Calculated properties

Within r²SCAN+rVV10, BaMg2Se3 [Immm, orthorhombic] is found to have a shear elastic modulus of 27.9 GPa, a Young's modulus of 70.6 GPa, a Poisson's coefficient ν of 0.27, a density ρ of 4.48 g/cc, a bulk modulus B of 50.2 GPa and a universal anisotropy of 0.25.
MoMnP [Pnma, orthorhombic] was studied in DFT (r2SCAN), where its shear elastic modulus equals 107 GPa, its Young's modulus equals 273 GPa, its Poisson's coefficient ν equals 0.27, its density ρ equals 7.92 g/cc, its bulk modulus B equals 198 GPa and its universal anisotropy equals 0.47.
Within r²SCAN+rVV10, C11H11CdN3O8 [P-1] is found to have a shear elastic modulus of 7.3 GPa, a Young's modulus of 19.5 GPa, a Poisson's coefficient ν of 0.34, a density ρ of 2.15 g/cc, a bulk modulus B of 16.0 GPa and a universal anisotropy of 10.
Sm2BiTe [R-3m] was studied in DFT (r2SCAN), where its shear elastic modulus equals 34 GPa and its Young's modulus equals 86 GPa.
Y3CuO [Pnma, orthorhombic] was studied in DFT (r2SCAN), where its shear elastic modulus equals 50 GPa and its Young's modulus equals 126 GPa.
Within DFT (r2SCAN), Zr6C2N [P4_2/mnm, tetragonal] is found to have a shear elastic modulus of 94 GPa and a Young's modulus of 238 GPa.
Within DFT (r2SCAN), Ti3NbCo2 [P4/mmm, tetragonal] is found to have a shear elastic modulus of 66.1 GPa, a Young's modulus of 173 GPa, a Poisson's coefficient ν of 0.31, a density ρ of 6.64 g/cc, a bulk modulus B of 152 GPa and a universal anisotropy of 0.37.
Within DFT (PBEsol), Zr2Ni3Si [P6_3/mmc, hexagonal] is found to have a shear elastic modulus of 90 GPa and a Young's modulus of 233 GPa.
LaRh4In6 [I-42m, tetragonal] was studied in DFT (r2SCAN), where its shear elastic modulus equals 32.7 GPa, its Young's modulus equals 88.6 GPa, its Poisson's coefficient ν equals 0.36, its density ρ equals 8.63 g/cc, its bulk modulus B equals 103 GPa and its universal anisotropy equals 0.28.
Within DFT (r2SCAN), Ca2ZnAl3 [Cm, monoclinic] is found to have a shear elastic modulus of 38.7 GPa, a Young's modulus of 93.7 GPa, a Poisson's coefficient ν of 0.21, a density ρ of 2.85 g/cc, a bulk modulus B of 53.9 GPa and a universal anisotropy of 0.28.
LiSrFeF6 [P2_1/c, monoclinic] was studied in r²SCAN+U, where its shear elastic modulus equals 28.6 GPa, its Young's modulus equals 73.6 GPa, its Poisson's coefficient ν equals 0.29, its density ρ equals 3.73 g/cc, its bulk modulus B equals 56.8 GPa and its universal anisotropy equals 0.80.
Ca3Mn2O7 [I4/mmm] was studied in r²SCAN+U, where its shear elastic modulus equals 106 GPa, its Young's modulus equals 263 GPa, its Poisson's coefficient ν equals 0.24, its density ρ equals 4.29 g/cc, its bulk modulus B equals 171 GPa and its universal anisotropy equals 0.04.
Within DFT (r2SCAN), AgPS2 [C2/c, monoclinic] is found to have a shear elastic modulus of 10.9 GPa, a Young's modulus of 28.1 GPa, a Poisson's coefficient ν of 0.30, a density ρ of 3.78 g/cc, a bulk modulus B of 19.5 GPa and a universal anisotropy of 4.0.
Within r²SCAN+rVV10, MoSi2As4 [P63/mmc] is found to have a shear elastic modulus of 31 GPa and a Young's modulus of 77 GPa.
Within DFT (r2SCAN), Ca2AlO4 [I4/mmm, tetragonal] is found to have a shear elastic modulus of 67.4 GPa, a Young's modulus of 175 GPa, a Poisson's coefficient ν of 0.30, a density ρ of 3.54 g/cc, a bulk modulus B of 143 GPa and a universal anisotropy of 0.27.
Within DFT (r2SCAN), Y8C5 [C2/m] is found to have a shear elastic modulus of 35.9 GPa, a Young's modulus of 93.4 GPa, a Poisson's coefficient ν of 0.30, a density ρ of 4.71 g/cc, a bulk modulus B of 77.7 GPa and a universal anisotropy of 1.6.
K2Mg3Te4 [C222, orthorhombic] was studied in r²SCAN+rVV10, where its shear elastic modulus equals 8 GPa and its Young's modulus equals 21 GPa.
BSeF [R3m, rhombohedral] was studied in r²SCAN+rVV10, where its shear elastic modulus equals 26.8 GPa, its Young's modulus equals 64.5 GPa, its Poisson's coefficient ν equals 0.20, its density ρ equals 3.80 g/cc, its bulk modulus B equals 23.8 GPa and its universal anisotropy equals 11.
Within DFT (r2SCAN), La4ZnGaN [Cmcm, orthorhombic] is found to have a shear elastic modulus of 25.3 GPa, a Young's modulus of 66.2 GPa, a Poisson's coefficient ν of 0.31, a density ρ of 6.01 g/cc, a bulk modulus B of 56.9 GPa and a universal anisotropy of 0.67.
Sc4Pd2CuAg [R-3m, rhombohedral] was studied in DFT (r2SCAN), where its shear elastic modulus equals 34.2 GPa, its Young's modulus equals 92.6 GPa, its Poisson's coefficient ν equals 0.36, its density ρ equals 6.46 g/cc, its bulk modulus B equals 107 GPa and its universal anisotropy equals 0.12.
EuHfS3 [Pnma, orthorhombic] was studied in DFT (r2SCAN), where its shear elastic modulus equals 42.9 GPa, its Young's modulus equals 109 GPa, its Poisson's coefficient ν equals 0.27, its density ρ equals 6.28 g/cc, its bulk modulus B equals 76.3 GPa and its universal anisotropy equals 0.43.
Within DFT (r2SCAN), Sr3MgNb2O9 [P-3m1, trigonal] is found to have a shear elastic modulus of 90.2 GPa, a Young's modulus of 225 GPa, a Poisson's coefficient ν of 0.25, a density ρ of 5.32 g/cc, a bulk modulus B of 151 GPa and a universal anisotropy of 0.01. Experimentally, it has a density of 5.378 g/cm³ (hexagonal perovskite, ceramic, X-ray density).
Within DFT (r2SCAN), Hf2InAl [P4/mmm, tetragonal] is found to have a shear elastic modulus of 60.6 GPa, a Young's modulus of 154 GPa, a Poisson's coefficient ν of 0.27, a density ρ of 10.4 g/cc, a bulk modulus B of 111 GPa and a universal anisotropy of 0.59.
Ag2MgSnTe4 [I-4, tetragonal] was studied in r²SCAN+rVV10, where its shear elastic modulus equals 13 GPa and its Young's modulus equals 34 GPa.
Mn2WSi [Fm-3m, cubic] was studied in DFT (r2SCAN), where its shear elastic modulus equals 158 GPa, its Young's modulus equals 404 GPa, its Poisson's coefficient ν equals 0.28, its density ρ equals 11.2 g/cc, its bulk modulus B equals 300 GPa and its universal anisotropy equals 0.00.
Al2ZrTe4 [P-3m1, trigonal] was studied in r²SCAN+D4, where its shear elastic modulus equals 15 GPa and its Young's modulus equals 38 GPa.
Within DFT (r2SCAN), CaYGa2Al2 [P-3m1, trigonal] is found to have a shear elastic modulus of 44.9 GPa, a Young's modulus of 108 GPa, a Poisson's coefficient ν of 0.20, a density ρ of 3.93 g/cc, a bulk modulus B of 55.4 GPa and a universal anisotropy of 0.68.
Within DFT (r2SCAN), Ni3Ga2As [Pnma, orthorhombic] is found to have a shear elastic modulus of 56.2 GPa and a Young's modulus of 149 GPa.
willemite-II Si3N4 [I-43d] was studied in DFT (r2SCAN), where its shear elastic modulus equals 165 GPa and its Young's modulus equals 412 GPa. As measured, Si3N4 (P63/m) has a shear modulus of 122 GPa (ceramic, 298 K, hot-pressed with Y2O3 sintering aid). As measured, Si3N4 (phase not stated) has a Young's modulus of 300 GPa (298 K).
Li6MnO4 [Pnma, orthorhombic] was studied in r²SCAN+U, where its shear elastic modulus equals 49 GPa and its Young's modulus equals 125 GPa.
Ca2Mn2As2N [I4/mmm] was studied in DFT (r2SCAN), where its shear elastic modulus equals 47.0 GPa, its Young's modulus equals 117 GPa, its Poisson's coefficient ν equals 0.24, its density ρ equals 4.61 g/cc, its bulk modulus B equals 74.2 GPa and its universal anisotropy equals 0.84.
ZrRh7 [Fm-3m, cubic] was studied in DFT (r2SCAN), where its shear elastic modulus equals 136 GPa and its Young's modulus equals 347 GPa.